First-principles data

r²SCAN predicts that Mo2SbS2 [P21/m] has a share of sunlight that a flat surface absorbs of 59 %, a plasmonic quality −ε1/ε2 at 633 nm of 0.00, a reflectance at 633 nm of 39 %, a transmittance of daylight through a film 10 nm thick of 32 %, a contrast of the reflectance between polarisations at 633 nm of 5 points and a ratio of the second-greatest to the greatest of the three principal plasma energies of 0.48.
r²SCAN+U predicts that K3CrF6 [R-3] has a density of 2.89 g/cm³.